DFT results

Q: What does HSE06 give for Rb2SiP4O13 [P-1]?
A: The electronic permittivity is 2.35, the refractive index is 1.53, the birefringence is 0.022, the reflectance below the gap is 0.044 and the electronic polarisability is 20.7 Å³ per formula unit.

Q: What does r²SCAN+SOC give for Ti3MoSi2 [Fmm2] (+1% uniaxial strain along [010])?
A: The volume is 15.1 Å³ per atom.

Q: What does r2SCAN give for neutral interstitial Sn in Nb4B2SnP [P-6m2] (32-atom cell)?
A: The largest shift of a host atom is 0.948 Å.

Q: What does HSE06 + spin-orbit coupling give for electrons in the conduction band of Ag5(PO4)Te [P4/nmm]?
A: The Seebeck coefficient at 600 K (doping 1e+18 per cm³) is -438 μV/K, the Seebeck coefficient at 600 K (doping 1e+19 per cm³) is -247 μV/K and the Seebeck coefficient at 600 K (doping 1e+20 per cm³) is -95 μV/K.

Q: What does a photodiode's simulation (drift-diffusion, with HSE06's gap and AMSET on r²SCAN's bands) give for Na2Zn2Si2O7 [Ama2]?
A: The photodiode bandwidth is 2.91 GHz, the bandwidth-efficiency product is 2.91 GHz, the saturation current density is 194.5 A/cm² and the quantum efficiency at 193 nm is 100 %.

Task: estimate the r²SCAN+rVV10 result for SnGeSeTe [P2_1/m] (-1% uniaxial strain along [010]).
Answer: energy relative to the unstrained cell 0.469 meV/atom and uniaxial stress, positive in tension -0.531 GPa

Q: What does r²SCAN+rVV10 shifted to the HSE06 gap give for Ag2SnTeSe2 [Cmc2_1]?
A: The refractive index at 589 nm (along a) is 3.22, the refractive index at 589 nm (along b) is 3.11 and the refractive index at 589 nm (along c) is 2.81.

Q: What does r²SCAN, from the optical spectrum give for MnRhZn6 [P4/mmm]?
A: The plasma energy of the free electrons is 3.26 eV.